First-principles data

crystal & symmetry & system & method & remark & result \\
\hline
Cl$_{8}$CsFe$_{2}$Sn & No. 12 & - & r2SCAN+U+rVV10 & - & V$_{zz}$(Cs) -7.38 ×10²¹ V/m²; η$_{Q}$(Cs) 0.15; unsigned quadrupole coupling constant (QCC) of Cs 0.612 MHz; highest NQR transition frequency for Cs 0.131 MHz; V$_{zz}$(Fe) 9.76 ×10²¹ V/m²; η$_{Q}$(Fe) 0.22 \\
AmRa$_{2}$S$_{6}$ & No. 137 & - & r2SCAN+rVV10 shifted to the HSE06 gap & - & theoretical energy difference ΔE (absorption onset minus band gap) 0.14 eV; E$_{onset}$ (direct absorption, α = 10/μm) 1.16 eV; optical absorption coefficient for vertical transitions at a wavelength of 589 nm 5.2 per μm; ideal solar conversion efficiency of a 0.5 micron thick PV cell without phonon-assisted absorption 25.9 % \\
Se$_{2}$Zr$_{3}$ & No. 139 & - & r2SCAN+rVV10 & - & C11 190 GPa; C12 106 GPa; C13 36.8 GPa; C33 57.6 GPa; C44 44.1 GPa; C66 121 GPa \\
shandite-type Pd$_{3}$S$_{2}$Tl$_{2}$ & - & - & DFT (r2SCAN) & - & ε$_{2}$^inter(3 eV) 7.2; ε$_{2}$^inter(5 eV) 5.2 \\
TiNiPdAu & I-4m2 & - & DFT (r2SCAN) & - & hyperbolic spectral bandwidth Δ(ħω) 0.00 eV; avg. Im ε$_{inter}$ for λ from 800 to 2500 nm 19 \\
MoRh$_{2}$Zn$_{2}$ & No. 65 & - & DFT (r2SCAN) & - & V$_{zz}$(Zn) -1.62 ×10²¹ V/m²; η$_{Q}$(Zn) 0.14; unsigned quadrupole coupling constant (QCC) of Zn 4.77 MHz; highest NQR transition frequency for Zn 1.43 MHz \\
Hf4TaW3Si4 & I-42m & - & DFT (PBEsol) & - & lowest zone-center optical phonon frequency (negative if imaginary) -26.99 cm^-1 \\
Mn3P & I-4 & (001) surface & DFT (r2SCAN) & - & surface energy σ 1.49 J/m2 \\
BaMgSe$_{4}$Si & No. 11 & - & r2SCAN+rVV10 & - & enthalpy of formation -1.32 eV atom⁻¹ \\
BiCsNa$_{2}$ & No. 59 & at 6 gigapascals & optB88-vdW & doubtful: the result may have an error that comes from the set-up or the analysis; without LO-TO splitting & highest phonon wavenumber at q = 0 (without LO–TO splitting) 172 cm^-1 \\
Bi$_{2}$ScSe$_{6}$Tl$_{3}$ & No. 12 & - & r2SCAN+rVV10 & - & unsigned quadrupole coupling constant (QCC) of Sc 1.74 MHz; highest NQR transition frequency for Sc 0.351 MHz \\
CoMn$_{2}$Sn & No. 216 & under uniaxial strain of -2.4% in the [111] direction & PBEsol+SOC & - & near-Fermi-level density of states (DOS, window half-width ≈ 0.2 eV) 1.306 states/eV per atom; max. atomic spin moment m$_{s}$ 3.191 μ_B; maximum absolute site-resolved orbital moment m$_{orb}$ 0.069 μ_B \\
BRuY & No. 187 & - & DFT (r2SCAN) & - & spectral position of the reflectivity minimum 520 nm; R at the reflectance dip 50 % \\
Sc2MgZnGa2 & P-6m2 & - & DFT (r2SCAN) & - & plasma energy 3.54 eV; rms electron group velocity at E$_{F}$ 3.51 ×10⁵ m/s; ρλ 16.9 ×10⁻¹⁶ Ω m²; smallest intraband plasma frequency 2.86 eV; maximum Drude plasma frequency 3.83 eV; figure of merit ρλ along the optimal transport axis 15.8 ×10⁻¹⁶ Ω m² \\
zinc-blende aluminum nitride & - & point defect Al$_{\mathrm{N}}$ & hybrid DFT (HSE06) & further charges may be stable & (+/0) CTL above the VBM 3.63 eV; donor ionization energy (+/0) 0.93 eV; acceptor ionization energy (0/-) 3.79 eV; (0/-) CTL below the CBM 0.77 eV \\
Ag$_{5}$AuF$_{6}$ & No. 12 & - & DFT (r2SCAN) & has imaginary modes & largest imaginary phonon frequency -52 cm^-1; largest phonon frequency in the Brillouin zone 507 cm^-1; zone-center wavenumber ν$_{LO}$ of the highest longitudinal mode 507 cm^-1 \\